Calculated properties

Task: estimate the HSE06 hybrid DFT result for B19 WIr.
Answer: unit cell volume 58.85 Å³ and number of formula units Z 2

Task: estimate the r2SCAN meta-GGA result for Ga3 In1 Pd18 Ta2 in I4/mmm.
Answer: unit cell volume 723.5 Å³ and number of atoms in the cell 48

Q: What does DFT (PBEsol) give for Ag1 Au8 Si2 in C2/m?
A: The unit cell volume (Z = 2) is 369.0 Å³ and the volume per atom is 16.77 Å³.

Q: What does r2SCAN+U give for Ce1 O6 U2 in P-1?
A: The unit cell volume is 247.1 Å³ and the number of formula units Z is 2.

Q: What does DFT (PBE) give for Ge1 Pt4 Si3 in Pm?
A: The unit cell volume is 126.1 Å³ and the number of formula units Z is 1.

Q: What does AM05 give for type-II clathrate Na3Si17?
A: The unit cell volume is 3171 Å³ and the number of formula units Z is 8.

Task: estimate the r2SCAN meta-GGA result for C1 Cr3 Ge1 in Cmcm.
Answer: unit cell volume 236.0 Å³, number of formula units Z 4 and volume per atom 11.80 Å³

Task: estimate the r2SCAN+rVV10 result for Np2 Rb3 Se6 U1 in C2/m.
Answer: unit cell volume 768.0 Å³ and number of atoms in the cell 24

Task: estimate the optB86b-vdW result for As1 Gd1 in Fm-3m.
Answer: unit cell volume (Z = 4) 200.2 Å³

Task: estimate the PET-OMAD-S (machine-learned potential) result for Be2 S1 Se1 in Cmmm.
Answer: unit cell volume 259.5 Å³ and number of formula units Z 4

Q: What does HSE06 hybrid DFT give for Cs1 S2 Tm1 in P6_3/mmc?
A: The unit cell volume (Z = 2) is 227.4 Å³.

Task: estimate the r2SCAN+rVV10 result for La4 Sr1 Te5 in I4/mmm.
Answer: unit cell volume (Z = 2) 683.8 Å³ and volume per atom 34.19 Å³

Task: estimate the r2SCAN+rVV10 result for Y2BC in C2/m.
Answer: unit cell volume (Z = 4) 302.7 Å³ and volume per atom 18.92 Å³

Task: estimate the r2SCAN meta-GGA result for Bi1 Ge2 Sc5 in I4/mcm.
Answer: unit cell volume (Z = 4) 695.0 Å³

Task: estimate the DFT (PBE) result for La3Ni8B6 in Fmmm.
Answer: unit cell volume (Z = 4) 836.4 Å³

Task: estimate the rVV10 result for Ag1 C2 Cu1 F6 O6 S2 in R3.
Answer: unit cell volume (hexagonal axes, 54 atoms) 736.3 Å³

Q: What does r2SCAN meta-GGA give for Ba2VS4 in I4/mmm?
A: The unit cell volume is 345.0 Å³ and the number of formula units Z is 2.

Q: What does DFT (PBE) give for Lu1 Na1 Te2 in R-3m?
A: The unit cell volume (hexagonal axes) is 373.7 Å³ and the number of atoms in the cell is 12.

Task: estimate the r2SCAN meta-GGA result for As2 O8 Rb3 Sc1 in P-3m1.
Answer: unit cell volume (14 atoms) 228.6 Å³ and volume per atom 16.33 Å³

Task: estimate the r2SCAN+rVV10 result for Ga1 O1 Y3 in Cmcm.
Answer: unit cell volume (Z = 4) 418.5 Å³

Task: estimate the rigid-ion Morse (force field) result for MgZn3O4 in Cmmm.
Answer: unit cell volume 146.7 Å³ and number of formula units Z 2

Q: What does PET-MAD-S 1.6 (machine-learned potential) give for chalcopyrite CuGaTe2?
A: The unit cell volume (16 atoms) is 438.6 Å³.

Task: estimate the PET-OMAD-S (machine-learned potential) result for MgZnSeTe in R3m.
Answer: unit cell volume (hexagonal axes) 261.9 Å³ and number of atoms in the cell 12

Task: estimate the SevenNet-l3i5+D3(BJ) (machine-learned potential) result for AlS in P63/mmc.
Answer: unit cell volume (8 atoms) 170.4 Å³ and volume per atom 21.30 Å³

Q: What does SevenNet-0 (machine-learned potential) give for As2 Ba1 Cu1 Ru1 in I-4m2?
A: The unit cell volume (Z = 2) is 216.2 Å³ and the volume per atom is 21.62 Å³.

Task: estimate the r2SCAN meta-GGA result for Al1 H5 K2 in P4/mmm.
Answer: unit cell volume 123.2 Å³ and number of formula units Z 1

Task: estimate the r2SCAN meta-GGA result for Ca2 I1 P1 in R-3m.
Answer: unit cell volume (hexagonal axes, Z = 3) 356.3 Å³

Task: estimate the HSE06 hybrid DFT result for La3N2S in P-3m1.
Answer: unit cell volume 123.1 Å³ and number of atoms in the cell 6

Q: What does SCAN give for AgAuSn in F-43m?
A: The unit cell volume (Z = 4) is 262.1 Å³.

Task: estimate the MACE-MPA-0 (machine-learned potential) result for Na2Mn2AsP in P4mm (remark: not the ground state).
Answer: unit cell volume (6 atoms) 108.5 Å³ and volume per atom 18.08 Å³

Task: estimate the r2SCAN meta-GGA result for Ag1 Mo3 in P2/m.
Answer: unit cell volume 63.98 Å³ and number of atoms in the cell 4

Q: What does PET-OMat-S (machine-learned potential) give for Ga2 O3 in Ia-3?
A: The unit cell volume is 834.6 Å³ and the number of atoms in the cell is 80.